Q: What does r²SCAN with HSE06 band edges give for H at an interstitial site in Sr6Pd5O15 (C2) (at the chemical potentials of the host's decomposition phases)?
A: The charge-state +1 formation energy (EF at the VB maximum) is -0.78 eV, the charge-state 0 formation energy (EF at the VB maximum) is 0.93 eV and the charge-state -1 formation energy (EF at the VB maximum) is 3.26 eV.

Task: estimate the r²SCAN+rVV10 result for KPrSiS4 (P21).
Answer: stiffness coefficient c11 64.6 GPa, stiffness coefficient c12 14.9 GPa, stiffness coefficient c13 15.7 GPa, stiffness coefficient c22 56.9 GPa, stiffness coefficient c23 10.2 GPa and stiffness coefficient c33 42.4 GPa

Q: What does r²SCAN+rVV10 give for Cs2HgInBr6 (Fm-3m)?
A: The K0 is 28 GPa.

Q: What does r²SCAN give for Al on Zr's site next to N on O's site in monoclinic ZrO2 (P21/c)?
A: The trap level Et − Ev (+3/+2) is 0.93 eV.

Q: What does r²SCAN give for Zr3Mn2Pd (P4/mmm)?
A: The plasma frequency ωp is 4.84 eV, the root-mean-square Fermi velocity is 4.79 ×10⁵ m/s, the interconnect figure of merit ρλ is 10.7 ×10⁻¹⁶ Ω m², the minimum plasma frequency is 4.57 eV, the largest principal plasma frequency is 4.97 eV and the ρλ product along the best axis is 9.80 ×10⁻¹⁶ Ω m².

Q: What does HSE06+SOC give for an InAs/AlAsSb (87.5% Sb) heterostructure on a (110) InAs substrate?
A: The conduction band discontinuity ΔEc (positive if higher in AlAs0.125Sb0.875) is 1.35 eV, the valence band discontinuity ΔEv (positive if higher in InAs) is -0.162 eV, the calculated bandgap of InAs is 0.300 eV and the calculated bandgap of AlAs0.125Sb0.875 is 1.49 eV.

Task: estimate the HSE result for Cu2MgSiTeSe3 (Pmn21).
Answer: calculated bandgap 1.8 eV

Task: estimate the r²SCAN+SOC result for mobile electrons in La2ZnO4 (C2/m).
Answer: Seebeck coefficient at 300 K and a carrier concentration of 1e+18 cm⁻³ -422 uV/K, Seebeck coefficient at 300 K and a carrier concentration of 1e+19 cm⁻³ -230 uV/K and Seebeck coefficient at 300 K and a carrier concentration of 1e+20 cm⁻³ -78 uV/K